NiSbTe4 in P2/m; PET-OMat-S (machine-learned potential); unit-cell volume (6 atoms) 164.3 Å³
B1 strontium monoselenide; r2SCAN+rVV10; unit-cell volume (8 atoms) 243.3 Å³; volume per atom 30.41 Å³
CuMgCdInSe4 in I-4; r2SCAN+rVV10; unit-cell volume 410.7 Å³; number of formula units Z 2
rhombohedral elemental bismuth in R-3m; GGA-PBE; unit-cell volume (hexagonal axes, 6 atoms) 220.5 Å³
Co6NiTa2V2 in P3m1; GGA-PBEsol; unit-cell volume 133.4 Å³; number of formula units Z 1; volume per atom 12.13 Å³
Fe3VO6 in Ima2; r2SCAN+U; unit-cell volume 878.4 Å³; number of atoms in the cell 80
Au5Al3 in P4/mmm; GGA-PBEsol; unit-cell volume 128.8 Å³; number of atoms in the cell 8
Ag4PbSiS6 in Cm; AM05; unit-cell volume (Z = 2) 548.2 Å³
CaMg in Cmmm; GGA-PBEsol; unit-cell volume 121.1 Å³; number of formula units Z 2
Zr3GeO8 in I-42m; LDA; unit-cell volume (Z = 2) 253.7 Å³
cubic Laves phase GdFe2; HSEsol; unit-cell volume (24 atoms) 404.9 Å³
LiCuZnHfS4 in P222; HSE; unit-cell volume (8 atoms) 165.5 Å³
Ta4CN in P-3m1; r²SCAN; unit-cell volume 81.44 Å³; number of atoms in the cell 6
TiCrC2 in P4/mmm; SevenNet-0 (machine-learned potential); unit-cell volume 37.12 Å³; number of formula units Z 1; volume per atom 9.280 Å³
CoAuSn in I4/mmm; PET-MAD-S 1.6 (machine-learned potential); unit-cell volume 204.8 Å³; number of formula units Z 4
CaTaO3 in I4/mcm; GGA-PBE; unit-cell volume (Z = 4) 253.7 Å³
Ca2AgAu3Si2S8 in P2; PET-OMAD-S (machine-learned potential); unit-cell volume (Z = 1) 346.4 Å³
perovskite ScVO3; HSE; unit-cell volume (20 atoms) 205.4 Å³
Pt3PdCo4 in P4mm; r²SCAN; unit-cell volume 105.7 Å³; number of formula units Z 1; volume per atom 13.21 Å³
Ca2Au2STeF2 in P4mm; LDA; unit-cell volume (8 atoms) 140.6 Å³
Cs2TlLaCl6 in Fm-3m; RPBE; unit-cell volume (Z = 4) 1664 Å³; volume per atom 41.61 Å³
ZrTa4S8 in P63/mmc; r²SCAN; unit-cell volume 496.9 Å³; number of atoms in the cell 26
Ba3P4 in Fdd2; r2SCAN+rVV10; unit-cell volume 1670 Å³; number of formula units Z 8
Fe7Pt in Pmmm; EAM (force field); unit-cell volume (Z = 1) 92.99 Å³
Pb2SnSe3 in P-3m1; GGA-PBEsol; unit-cell volume (6 atoms) 165.9 Å³; volume per atom 27.65 Å³
LaZrAl4 in F-43m; r²SCAN; unit-cell volume (24 atoms) 482.2 Å³
Mg2Cd2SeS3 in P-4m2; r2SCAN+rVV10; unit-cell volume (8 atoms) 196.0 Å³; volume per atom 24.50 Å³
LiCdVF6 in P-31c; PBE+U; unit-cell volume (Z = 2) 230.9 Å³
ferric niobate in F222; GGA-PBE; unit-cell volume (Z = 4) 301.2 Å³
ScNb2B6 in P6/mmm; GGA-PBEsol; unit-cell volume 83.34 Å³; number of formula units Z 1
Nb3W3PtAl in R3; r²SCAN; unit-cell volume (hexagonal axes, Z = 3) 393.4 Å³
CsTa7Te4 in Cmmm; r2SCAN+rVV10; unit-cell volume 1219 Å³; number of atoms in the cell 48